Calculated properties

## GaAu$_{2}$AgSr in I-4m2, #119
r²SCAN results
spectral width of the hyperbolic regime: 0.00 eV
interband ε$_{2}$ averaged over 800–2500 nm: 38

## Rh$_{3}$La$_{2}$GeSi$_{4}$ in P-4m2, #115
r²SCAN results
spectral width of the hyperbolic regime: 0.00 eV
interband ε$_{2}$ averaged over 800–2500 nm: 35